Computed values

| Crystal | Space group | System | Functional | (-1/+1) transition level above the valence band [eV] | (-1/+1) transition level below the conduction band [eV] |
|---|---|---|---|---|---|
| ordered In0.5Al0.5P | P-4m2, no. 115 | point defect H_i | HSE06 hybrid DFT | 1.31 | 0.96 |